Within r²SCAN+rVV10, AgP3Se6 (C2, No. 5) is found to have a nearest-neighbour P–Se distance of 2.15 angstrom and a nearest-neighbour Ag–Se distance of 2.73 angstrom.
Li2TaVSe4 (P-6m2, No. 187) was studied in r²SCAN, where its nearest-neighbour V–Se distance equals 2.56 angstrom, its nearest-neighbour Ta–Se distance equals 2.62 angstrom and its nearest-neighbour Li–Se distance equals 2.67 angstrom.
Ca4ZnIn2 (R-3m, No. 166) was studied in r²SCAN, where its nearest-neighbour Ca–In distance equals 3.24 angstrom and its nearest-neighbour Ca–Zn distance equals 3.26 angstrom.
Within r²SCAN, MnCoPd6 (P4/mmm, No. 123) is found to have a nearest-neighbour Co–Pd distance of 2.72 angstrom, a distance between nearest palladium atoms of 2.72 angstrom and a nearest-neighbour Mn–Pd distance of 2.73 angstrom.
La5CuBi3 (P63/mcm, No. 193) was studied in r²SCAN+rVV10, where its nearest-neighbour La–Cu distance equals 3.01 angstrom, its nearest-neighbour La–Bi distance equals 3.32 angstrom and its distance between nearest lanthanum atoms equals 3.37 angstrom.
YPd5Au2 (Pbam) was studied in r²SCAN, where its nearest-neighbour Pd–Au distance equals 2.77 angstrom, its distance between nearest palladium atoms equals 2.84 angstrom and its nearest-neighbour Y–Pd distance equals 2.84 angstrom.
Pa6NpN12 (R-3, No. 148) was studied in r²SCAN, where its nearest-neighbour Np–N distance equals 2.16 angstrom and its nearest-neighbour Pa–N distance equals 2.24 angstrom.
Within r²SCAN+U, Li4AgCu3F12 (Im-3) is found to have a nearest-neighbour Cu–F distance of 1.87 angstrom, a nearest-neighbour Li–F distance of 1.98 angstrom and a nearest-neighbour Ag–F distance of 2.64 angstrom.
Within r²SCAN+rVV10, RuZnSb6 (C2/m, No. 12) is found to have a nearest-neighbour Ru–Sb distance of 2.61 angstrom and a nearest-neighbour Zn–Sb distance of 2.73 angstrom.
Within r²SCAN+rVV10, KGaHfCl6 (P-31c, No. 163) is found to have a nearest-neighbour Hf–Cl distance of 2.46 angstrom, a nearest-neighbour Ga–Cl distance of 3.01 angstrom and a nearest-neighbour K–Cl distance of 3.08 angstrom.
Within r²SCAN, Ta2FeRu5B2 (P4/mbm, No. 127) is found to have a nearest-neighbour Ru–B distance of 2.16 angstrom, a nearest-neighbour Fe–Ru distance of 2.56 angstrom and a nearest-neighbour Ta–B distance of 2.58 angstrom.
FeRh6Pt (P-6m2, No. 187) was studied in r²SCAN, where its nearest-neighbour Rh–Pt distance equals 2.69 angstrom, its distance between nearest rhodium atoms equals 2.69 angstrom and its nearest-neighbour Fe–Rh distance equals 2.70 angstrom.
Within r²SCAN, Sc5Rh2Pt (I4/mcm, No. 140) is found to have a distance between nearest rhodium atoms of 2.65 angstrom, a nearest-neighbour Sc–Rh distance of 2.67 angstrom and a nearest-neighbour Sc–Pt distance of 2.91 angstrom.
CsGaS3 (P21/c, No. 14) was studied in r²SCAN+rVV10, where its distance between nearest sulfur atoms equals 2.10 angstrom, its nearest-neighbour Ga–S distance equals 2.25 angstrom and its nearest-neighbour Cs–S distance equals 3.55 angstrom.
Within r²SCAN+rVV10, Li3Sr2HgSb4 (P-4m2, No. 115) is found to have a nearest-neighbour Li–Sb distance of 2.62 angstrom, a nearest-neighbour Hg–Sb distance of 2.89 angstrom and a nearest-neighbour Sr–Sb distance of 3.55 angstrom.
Within r²SCAN, Y6AsP3Se2 (C2/m) is found to have a nearest-neighbour Y–P distance of 2.78 angstrom, a nearest-neighbour Y–As distance of 2.88 angstrom and a nearest-neighbour Y–Se distance of 2.93 angstrom.